Calculations on Hf2Si (dihafnium silicide) [I4/mcm] (-1% uniaxial deformation along [110]) with HSE06 yield a lowest zone-center optical phonon frequency (negative if imaginary) of 101.9 cm⁻¹.
With r2SCAN+rVV10 shifted to the HSE06 gap, we obtain for KNa2NpCl6 [R3] a n∞ of 1.62, an optical dielectric constant of 2.62, a n(589 nm) of 1.64, a zero-frequency electronic birefringence Δn(0) of 0.011, a 589 nm birefringence of 0.014 and an Abbe number of 45.
Calculations on Sc2SnGeSb2Te8 [Pm] with sX-LDA (remark: doubtful: it includes the strain energy of another functional's geometry) yield an energy of mixing ΔE_mix (reference states: ScSnSbTe4 and ScGeSbTe4, both in space group R3m) of 3.274 meV atom⁻¹.
Calculations on CaAl9ZrO15(BO3) [P63/m] with r2SCAN yield a largest phonon frequency in the Brillouin zone of 1355 cm⁻¹, a highest long-wavelength LO phonon frequency ωLO of 1355 cm⁻¹, a centroid of the phonon DOS of 492 cm⁻¹, a Debye characteristic temperature from the first moment of the phonon spectrum of 944 K, a largest frequency gap in the phonon band structure of 329 cm⁻¹ and an energy of zero-point lattice vibrations of 91.5 meV atom⁻¹.
With r2SCAN, we obtain for K3Au2 [Immm] a wavelength of the dip in R(λ) of 560 nm and a R_min at the reflectivity dip of 17 %.
Calculations on a (100)-oriented surface of Nb5Pd4P4 [I4/m] (top layer P, then Nb and NbPd) with r2SCAN yield a work function of 4.34 eV.
Calculations on ZnMoO4 [P2/c] (at 300 K) with r2SCAN yield a median group velocity of heat-carrying phonons along the direction of highest thermal conductivity of 2.4 km s⁻¹ and a median phonon scattering time for heat-carrying modes in the direction of best heat conduction of 2.3 ps.
With r2SCAN with spin–orbit coupling, we obtain for AgAuO2 [P21/c] (remark: The undoped crystal's own electrons and holes change the coefficient by 10 μV/K or more up to 10¹⁹ per cm³ at 900 K, and the second set's often at heavier doping and lower temperature too. Those values, of which some even have their sign reversed, hang on the gap, and on giving electrons and holes the same relaxation time. r2SCAN usually makes a gap too narrow. HSE06 gives these bands a gap of 1.85 eV) an intrinsic thermopower at 600 K with a scattering rate proportional to the density of states of -214 uV/K and an intrinsic thermopower at 900 K with a scattering rate proportional to the density of states of -263 uV/K.
With r2SCAN, we obtain for a (100)-oriented surface of SrCu2Si2 [I4/mmm] (8.3 Å thin film) a density of states N(E) averaged over approximately EF ± 0.2 eV of 0.364 states/eV per atom.
Calculations on CuAgGa4 [P4/mmm] with r2SCAN yield a nearest-neighbour Cu–Ga distance of 2.48 angstrom and a nearest-neighbour Ag–Ga distance of 2.68 angstrom.
With r2SCAN, we obtain for Ru2VIn [P4/mmm] a cell volume per atom of 14.9 Å³/atom.
With HSE06 with spin–orbit coupling, we obtain for electron carriers in Na2CuP [Cmcm] a maximum PF/τ at 300 K with a Seebeck coefficient of at least 100 μV/K in magnitude of 4.7 ×10¹⁰ W/(m K² s) and a maximum PF/τ at 600 K with a Seebeck coefficient of at least 100 μV/K in magnitude of 28 ×10¹⁰ W/(m K² s).
With AMSET without the carriers' screening of phonons (r2SCAN's bands fitted to HSE06's, with spin-orbit coupling), we obtain for K2HgSnSe4 [I-42m] a μh (AMSET, 600 K) of 2 cm²/Vs, a maximum p-type power factor at 600 K from AMSET of 3.3 μW/(cm K²), a Seebeck coefficient calculated with AMSET at 600 K and a hole concentration of 10¹⁹ cm⁻³ of 484 uV/K, a p-type zT_max at 600 K for an assumed κ_lat of 0.18, a hole mobility μh at 600 K along the second-highest-mobility axis (AMSET) of 2 cm²/Vs and a polar optical phonon scattering rate of holes in the pure crystal at 600 K of 484.6 per ps.
Calculations on Zr6RuIn [R-3] with PBEsol (remark: without LO-TO splitting) yield a highest-frequency Γ mode without LO–TO splitting of 231 cm⁻¹.
Calculations on CoSi(BO3)2 [R-3] with r2SCAN+U yield an rms thermal displacement of O atoms parallel to c at 298 K of 0.071 angstrom and an rms thermal displacement of O atoms normal to the c axis at 298 K of 0.058 angstrom.
Calculations on KC4O2F2 [P2/c] with HSE06 yield a calculated min. direct gap of 5.29 eV and a calculated Eg^SOC of 5.28 eV.
With r2SCAN, we obtain for Cs2LiAsO4 [Cmc21] an occupation n_2p per O atom of 5.1 and a DOS-weighted average of E − E_VBM over occupied O 2p states of -1.46 eV.
Calculations on Sb(0001) on CaCO3(10−14) (calcite structure) with r2SCAN+rVV10 yield an interfacial separation of 2.85 angstrom.
Calculations on MgZn3O4 [Cm] with r2SCAN yield an occupation n_3d per Zn atom of 9.9, a DOS-weighted average of E − E_VBM over occupied Zn 3d states of -4.43 eV, an occupation n_2p per O atom of 5.4 and a DOS-weighted average of E − E_VBM over occupied O 2p states of -2.74 eV.
With r2SCAN, we obtain for the (10-11) surface of Pt3CuAg2 [P-3m1] (ending in half a plane of Pt over Ag, Pt and Cu) a work function of 4.96 eV.
Calculations on Cu2MgF6 [Pnnm] with r2SCAN yield a vibrational contribution to the free energy at 50 K of 53 meV atom⁻¹, a vibrational contribution to the free energy at 100 K of 51 meV atom⁻¹, a vibrational contribution to the free energy at 200 K of 40 meV atom⁻¹, a vibrational contribution to the free energy at 298 K of 20 meV atom⁻¹, a vibrational contribution to the free energy at 600 K of -79 meV atom⁻¹ and a vibrational contribution to the free energy at 1000 K of -267 meV atom⁻¹.
Calculations on Ba2LaGaS5 [P-1] with r2SCAN+rVV10 yield a C44 of 18.7 GPa, a C55 of 19.5 GPa, a C66 of 26.3 GPa, a C14 of 2.8 GPa, a C15 of -1.0 GPa and a C16 of -8.1 GPa.
Calculations on the (010) surface of CsZnAs [C2/m] (6.3 Å film) with r2SCAN yield a specific surface energy of 0.44 J/m².
Calculations on tetragonal spinel zinc orthogermanate with r2SCAN shifted to the HSE06 gap yield a direct absorption edge (α = 1 μm⁻¹) of 4.48 eV, a calculated absorption onset energy minus bandgap of 0.74 eV, a direct absorption edge (α = 10 μm⁻¹) of 5.13 eV, a 589 nm absorption coefficient due to k-conserving transitions of 0.00 per μm and a η_max of an ideal 0.5 μm thick solar cell (direct transitions only) of 0.0 %.
With r2SCAN+U, we obtain for K2MnO4 (dipotassium manganate) [Pnma] an effective DOS Nv (T = 300 K) of 1.6e+20 cm^-3, an energy separation to the next valence band of the same spin of 0.00 eV and a ΔE to VB top of opposite spin of 1.53 eV.
With r2SCAN with HSE06 band edges, we obtain for Nb_Hf in CuScHfS4 [Imma] a zero-phonon energy for hole capture at a centre of charge 0 of 0.61 eV, a reorganisation energy λ for hole capture by a centre of charge 0 of 0.20 eV, a mean phonon energy ħω for hole capture at q = 0 of 34 meV, a lower bound on the Huang–Rhys factor S for hole capture in charge state 0 of 6.0, a classical barrier for nonradiative hole capture in charge state 0 of 0.21 eV and an emission maximum assuming radiative hole capture by a center of charge 0 of 0.41 eV.
Calculations on LaSe2I2 [P-1] with r2SCAN+rVV10 yield a conduction-band effective mass of 5.40 m_e.
Calculations on CaScInGa [P4mm] with r2SCAN yield a C11 of 72.2 GPa, a C12 of 42.9 GPa, a C13 of 47.8 GPa, a C33 of 71.5 GPa, a C44 of 49.8 GPa and a C66 of 55.1 GPa.
Calculations on Mg2MnNbO6 [P1] with r2SCAN+U yield a C11 of 316 GPa, a C12 of 130 GPa, a C13 of 109 GPa, a C22 of 272 GPa, a C23 of 97.9 GPa and a C33 of 276 GPa.
Calculations on Co2IrSb6 [P-31m] with r2SCAN yield a real permittivity ε′ at 633 nm of 17 and an ε″(633 nm) of 21.
With r2SCAN+U, we obtain for NaV(SO4)2 [C2/m] a band gap pressure coefficient of 2.5 meV/GPa, a calculated ∂Eg/∂(ln V) of -0.08 eV, a calculated direct band gap deformation potential ∂Eg,dir/∂ln V of -0.05 eV, a normalized volume derivative of the magnetic moment, (V/M)(dM/dV) of 0.04 and a B of 33.2 GPa.
With vdW-DF2, we obtain for Cd2Hg2S3Se [Pm] a calculated highest occupied to lowest unoccupied eigenvalue gap of 0.000 eV.